Simulation summary

compound, symmetry, case, method, remark, magnetic moment per atom [μ_B/atom]
triclinic Mn3O5, P-1, -, r2SCAN+U, -, 1.38
K2HgUCl6, R3, -, r2SCAN+U, -, 0.20
tetragonal NiCoMoS4, P-4m2, -, r2SCAN+rVV10, -, 0.01
orthorhombic AgAuHg, Ama2, -, r2SCAN+rVV10, -, 0.00
rhombohedral FrUF6, R-3, -, r2SCAN+U, -, 0.12
trigonal SrCaLaFe3O9, P3m1, -, HSE06, -, 0.87
Hf2Mn7, C2/m, -, r²SCAN, -, 0.21
tetragonal dicalcium manganate (Ca2MnO4), I41/acd, -, r2SCAN+U, -, 0.00
tetragonal NpFe4Al8, I4/mmm, -, r²SCAN, -, 0.28
infinite-layer LaNiO2, -, -, PBEsol, doubtful, 0.03
trigonal TlFeMo2O8, P-3m1, -, PBE+U, -, 0.42
Ca2ScNbO6, P21/c, -, r²SCAN, -, 0.00
La5Au2In, I4/mcm, -, r²SCAN, -, 0.14
rhombohedral GdTlS2, R-3m, -, MS-B86bl, -, 1.75
tetragonal Sr2Mg10Cd2Sn7, I4mm, -, r²SCAN, -, 0.00
orthorhombic YCu3, Cmcm, -, r²SCAN, -, 0.00
cubic Rb2NaCeCl6, Fm-3m, -, r2SCAN+U, -, 0.10
tetragonal Co3MnN4, I-42m, -, r²SCAN, -, 0.04
tetragonal Zr4PdZn3, P4/mmm, -, r²SCAN, -, 0.10
RaLaCo2O5, C2/m, -, r2SCAN+U, -, 0.11
monoclinic MgMoF6, C2/m, "atomically thin sheet, 1 layer", r2SCAN+D3(BJ)+SOC, -, 0.25
CNOF5, P1, -, r2SCAN+rVV10, -, 0.00
Sc3CoPt2, P4/mmm, -, HISS, -, 0.13
berthierite (FeSb2S4), -, -, r²SCAN, -, 0.00